At the DFT (r2SCAN) level, Ba3Pt2Zn2 (space group Immm, orthorhombic) shows an energy above the convex hull of 38 meV atom⁻¹, a cohesive energy of 3.55 eV/atom, a Fermi-level density of states of 0.60 per eV per atom, a Sommerfeld parameter γ from the bare DOS at EF of 9.87 mJ/(mol K²), a D_calc of 7.62 g/cc and a formation energy with SOC of -0.602 eV/atom.
According to DFT (r2SCAN), Au6Sn2Sb (space group C2/m) has an energy above the convex hull of 71 meV atom⁻¹, a cohesive energy of 3.29 eV/atom, a Fermi-level density of states of 0.33 per eV per atom, a Sommerfeld parameter γ from the bare DOS at EF of 6.93 mJ/(mol K²), a D_calc of 13.8 g/cc and a formation energy with SOC of 0.013 eV/atom.
According to PBEsol+DMFT, the ScTiCu4Al2 (110) surface (space group I41/amd, tetragonal) (6.4 Å film) has a γel of 12.336 mJ/(mol K²).
At the DFT (r2SCAN) level, Mn5Se8 (space group P-3m1, trigonal) shows an energy above the convex hull of 25 meV atom⁻¹, a cohesive energy of 3.53 eV/atom, a Fermi-level density of states of 0.33 per eV per atom, a Sommerfeld parameter γ from the bare DOS at EF of 10.1 mJ/(mol K²) and a D_calc of 5.34 g/cc.
According to DFT (r2SCAN), MgTi2O5 (space group Cmc21) has a vibrational entropy at 50 K of 4.0 J/(mol K), a vibrational entropy at 100 K of 23.2 J/(mol K), a vibrational entropy at 200 K of 76.8 J/(mol K), a vibrational entropy at 298 K of 128.8 J/(mol K), a vibrational entropy at 600 K of 245.6 J/(mol K) and a vibrational entropy at 1000 K of 341.6 J/(mol K). Experimentally, MgTi2O5 (Cmcm) has a standard entropy of 127.3 J/(mol K) (298 K).
At the DFT (r2SCAN) level, Th2PaS3 (space group P-3m1, trigonal) shows an energy above the convex hull of 6 meV atom⁻¹, a cohesive energy of 6.45 eV/atom, a Fermi-level density of states of 0.93 per eV per atom, a Sommerfeld parameter γ from the bare DOS at EF of 13.20 mJ/(mol K²), a D_calc of 9.70 g/cc and a formation energy with SOC of -1.932 eV/atom.
At the DFT (r2SCAN) level, Ti3CuIn (space group C2/m, monoclinic) shows an energy above the convex hull of 49 meV atom⁻¹, a cohesive energy of 4.22 eV/atom, a Fermi-level density of states of 0.51 per eV per atom, a Sommerfeld parameter γ from the bare DOS at EF of 6.05 mJ/(mol K²) and a D_calc of 6.31 g/cc.
At the DFT (r2SCAN) level, InGa3Sn2 (space group Cmmm, orthorhombic) shows an energy above the convex hull of 178 meV atom⁻¹, a cohesive energy of 2.73 eV/atom, a Fermi-level density of states of 0.42 per eV per atom, a Sommerfeld parameter γ from the bare DOS at EF of 5.94 mJ/(mol K²), a D_calc of 6.88 g/cc and a formation energy with SOC of 0.181 eV/atom.
At the DFT (r2SCAN) level, LiBa2B5O10 (space group P21/m, monoclinic) shows a constant-volume heat capacity at 50 K of 50 J/(mol K), a constant-volume heat capacity at 100 K of 108 J/(mol K), a constant-volume heat capacity at 200 K of 194 J/(mol K), a constant-volume heat capacity at 298 K of 259 J/(mol K), a constant-volume heat capacity at 600 K of 367 J/(mol K) and a constant-volume heat capacity at 1000 K of 414 J/(mol K).
At the r²SCAN+rVV10 level, Y8SiP3Te4 (space group R-3m, rhombohedral) shows an energy above the convex hull of 7 meV atom⁻¹, a cohesive energy of 5.47 eV/atom, a Fermi-level density of states of 0.34 per eV per atom, a Sommerfeld parameter γ from the bare DOS at EF of 12.8 mJ/(mol K²), a D_calc of 5.35 g/cc and a formation energy with SOC of -1.699 eV/atom.
At the r²SCAN+rVV10 level, AuSb3 (space group Cmmm, orthorhombic) shows an energy above the convex hull of 51 meV atom⁻¹, a cohesive energy of 3.04 eV/atom, a Fermi-level density of states of 0.46 per eV per atom, a Sommerfeld parameter γ from the bare DOS at EF of 4.32 mJ/(mol K²), a D_calc of 9.18 g/cc and a formation energy with SOC of 0.007 eV/atom.
At the PBEsol+DMFT level, the (010) surface of LaNiO3 (space group C2/c) (10.9 Å film) shows a γel of 13.005 mJ/(mol K²).
According to r²SCAN+U, Ni(BF4)F (space group C2/c, monoclinic) has a vibrational entropy at 50 K of 15.4 J/(mol K), a vibrational entropy at 100 K of 46.2 J/(mol K), a vibrational entropy at 200 K of 102.9 J/(mol K), a vibrational entropy at 298 K of 148.4 J/(mol K), a vibrational entropy at 600 K of 247.8 J/(mol K) and a vibrational entropy at 1000 K of 330.4 J/(mol K).
According to DFT (r2SCAN), Ta7Nb2 (space group P-3m1, trigonal) has an energy above the convex hull of 9 meV atom⁻¹, a cohesive energy of 7.62 eV/atom, a Fermi-level density of states of 1.23 per eV per atom, a Sommerfeld parameter γ from the bare DOS at EF of 26.19 mJ/(mol K²), a D_calc of 14.85 g/cc and a formation energy with SOC of 0.000 eV/atom.
According to DFT (r2SCAN), La2CoSi (space group P21/m, monoclinic) has an energy above the convex hull of 89 meV atom⁻¹, a cohesive energy of 4.71 eV/atom, a Fermi-level density of states of 0.81 per eV per atom, a Sommerfeld parameter γ from the bare DOS at EF of 7.60 mJ/(mol K²) and a D_calc of 5.99 g/cc.
According to PBEsol+DMFT, Co6Al2BC (space group R-3m, rhombohedral) has a γel of 32.48 mJ/(mol K²).
According to DFT (r2SCAN), BaCaGaF7 (space group P2/c, monoclinic) has a vibrational entropy at 50 K of 23 J/(mol K), a vibrational entropy at 100 K of 75 J/(mol K), a vibrational entropy at 200 K of 178 J/(mol K), a vibrational entropy at 298 K of 258 J/(mol K), a vibrational entropy at 600 K of 418 J/(mol K) and a vibrational entropy at 1000 K of 542 J/(mol K).
At the r²SCAN+rVV10 level, a-C-Si-H (21 at.% Si and 7 at.% H, balance C, 1.979 g/cc) (remark: a learned potential made the glass) shows a phonon entropy at room temperature of 1.086 k_B per atom and a zero-point energy per atom of 144 meV atom⁻¹.
At the DFT (r2SCAN) level, LaAu5Al2 (space group Immm, orthorhombic) shows an energy above the convex hull of 52 meV atom⁻¹, a cohesive energy of 4.10 eV/atom, a Fermi-level density of states of 0.36 per eV per atom, a Sommerfeld parameter γ from the bare DOS at EF of 6.88 mJ/(mol K²), a D_calc of 12.24 g/cc and a formation energy with SOC of -0.589 eV/atom.
According to DFT (r2SCAN), Zr6Cu16Al7 (space group Fm-3m, cubic) has an energy above the convex hull of 0.0 meV atom⁻¹, a cohesive energy of 4.58 eV/atom, a Fermi-level density of states of 0.39 per eV per atom, a Sommerfeld parameter γ from the bare DOS at EF of 26.4 mJ/(mol K²) and a D_calc of 6.97 g/cc.
At the PBEsol+DMFT level, SrRuCoAs2 (space group I-4m2, tetragonal) shows a γel of 5.775 mJ/(mol K²).
According to r²SCAN+rVV10, α-GeSe (space group Pnma) has a constant-volume heat capacity at 50 K of 20.0 J/(mol K), a constant-volume heat capacity at 100 K of 36.0 J/(mol K), a constant-volume heat capacity at 200 K of 45.6 J/(mol K), a constant-volume heat capacity at 298 K of 47.8 J/(mol K), a constant-volume heat capacity at 600 K of 49.4 J/(mol K) and a constant-volume heat capacity at 1000 K of 49.6 J/(mol K). Experimentally, GeSe (Pnma) has a heat capacity of 49.88 J/(mol K) (298.15 K).
At the r²SCAN+rVV10 level, a-Si0.58B0.42O1.79 (remark: a learned potential made the glass; the cells have voids) shows a phonon entropy at room temperature of 1.66 k_B per atom and a zero-point energy per atom of 115 meV atom⁻¹.
At the r²SCAN+U level, SrVO3 (space group P21/m, monoclinic) shows a vibrational entropy at 50 K of 7.5 J/(mol K), a vibrational entropy at 100 K of 28.0 J/(mol K), a vibrational entropy at 200 K of 70.5 J/(mol K), a vibrational entropy at 298 K of 105.5 J/(mol K), a vibrational entropy at 600 K of 181.0 J/(mol K) and a vibrational entropy at 1000 K of 241.5 J/(mol K).